Computed values

PET-OMAD-S (machine-learned potential) run on BeAg₂SnSe₄ in I4̄2m finished: unit-cell volume = 380.3 Å³, number of atoms in the cell = 16
SevenNet-0 (machine-learned potential) run on TaSi₃C₄ in P3m1 finished: unit cell volume (Z = 1) = 90.36 Å³
PBEsol run on Mg2SnPbPAs3 in P1 finished: unit cell volume (8 atoms) = 220.2 Å³, volume per atom = 27.53 Å³
PBEsol run on Mg₂AlGa₃O₈ in Cm finished: unit cell volume (28 atoms) = 258.1 Å³, volume per atom = 9.219 Å³
PBEsol run on FeIrPt₆ in I4/mmm finished: unit-cell volume = 232.5 Å³, number of formula units Z = 2, volume per atom = 14.53 Å³
r2SCAN run on HfZr3O8 in P-4m2 finished: unit-cell volume = 171.2 Å³, number of atoms in the cell = 12
HSE06 run on Y4Ir7Pb6 in Im-3m finished: conventional cell volume (Z = 2) = 690.1 Å³
PET-OMAD-S (machine-learned potential) run on Al4Si2SeS in P1 finished: volume of the conventional unit cell = 359.6 Å³, number of formula units Z = 2
r2SCAN run on CsTl₄F₅ in Cmcm finished: unit cell volume = 934.8 Å³, number of formula units Z = 4
PBEsol run on KNaF₂ in R3̄m finished: cell volume (hexagonal axes) = 275.4 Å³, number of atoms in the cell = 12
r2SCAN run on Hf2Zr3Sb3 in P63/mcm finished: unit cell volume (Z = 2) = 355.5 Å³, volume per atom = 22.22 Å³
rVV10 run on ZrTiV₂S₈ in C2/m finished: unit-cell volume (24 atoms) = 469.0 Å³
r2SCAN run on Ba₂Pt₃ in P3̄m1 finished: volume of the conventional unit cell (Z = 1) = 172.8 Å³, volume per atom = 34.55 Å³
r2SCAN run on NaPd2In in I4/mmm finished: cell volume = 136.6 Å³, number of formula units Z = 2
r2SCAN run on Tm₂CdS₄ in Fd3̄m finished: unit cell volume (56 atoms) = 1373 Å³, volume per atom = 24.51 Å³
r²SCAN+D4 run on Tl₃PS₄ in Pnma finished: cell volume V (Z = 4) = 874.9 Å³, volume per atom = 27.34 Å³